Calculated properties

Q: What does r²SCAN give for Sc2Cd2C (R-3m, #166)?
A: The volume of the conventional unit cell (hexagonal axes) is 284.9 Å³ and the number of formula units Z is 3.

Task: estimate the MACE-MPA-0 (machine-learned potential) result for TaHfVC2 (R3m, #160).
Answer: volume of the conventional unit cell (hexagonal axes) 188.4 Å³ and number of atoms in the cell 15

Q: What does GGA-PBEsol give for FrRbSe2S2 (C2/m, #12)?
A: The volume of the conventional unit cell (Z = 2) is 376.4 Å³.

Task: estimate the HSE result for CoPt3Si8 (Pm-3m).
Answer: volume of the conventional unit cell 178.6 Å³ and number of formula units Z 1

Q: What does BEEF-vdW give for SrAgZnGa (R3m)?
A: The volume of the conventional unit cell (hexagonal axes) is 300.3 Å³ and the number of formula units Z is 3.

Q: What does MACE-MPA-0 (machine-learned potential) give for SrRhPdP2 (I-4m2, #119)?
A: The volume of the conventional unit cell (Z = 2) is 174.2 Å³ and the volume per atom is 17.42 Å³.

Task: estimate the r2SCAN+rVV10 result for TiTe3 (P21/m).
Answer: volume of the conventional unit cell (8 atoms) 218.0 Å³

Q: What does r2SCAN+rVV10 give for alpha-NaVO2?
A: The volume of the conventional unit cell (hexagonal axes) is 122.2 Å³ and the number of formula units Z is 3.

Q: What does revTPSS give for rock-salt hafnium nitride (Fm-3m, #225)?
A: The volume of the conventional unit cell (8 atoms) is 91.80 Å³.

Task: estimate the r2SCAN+D3(BJ) result for Bi3SbTe6 (R3m, #160).
Answer: volume of the conventional unit cell (hexagonal axes, Z = 3) 1032 Å³

Q: What does LDA give for CoIr3Si4 (Pm, #6)?
A: The volume of the conventional unit cell is 105.2 Å³ and the number of formula units Z is 1.

Task: estimate the r2SCANh result for In4N2PAs (I-4, #82).
Answer: volume of the conventional unit cell (Z = 2) 325.1 Å³

Q: What does PBE+D3(BJ) give for Mg3ZnO4 (Pm-3m, #221)?
A: The volume of the conventional unit cell is 75.63 Å³ and the number of formula units Z is 1.

Task: estimate the PBE+D3(BJ) result for AgCuAs2Se2 (Pmn2_1, #31).
Answer: volume of the conventional unit cell (Z = 2) 280.4 Å³ and volume per atom 23.37 Å³

Q: What does MACE-MPA-0 (machine-learned potential) give for Sn4PbZnSe6 (C2/m, #12)?
A: The volume of the conventional unit cell (24 atoms) is 642.4 Å³.

Q: What does GGA-PBEsol give for Heusler TiRu2Al (Fm-3m)?
A: The volume of the conventional unit cell is 218.6 Å³ and the number of formula units Z is 4.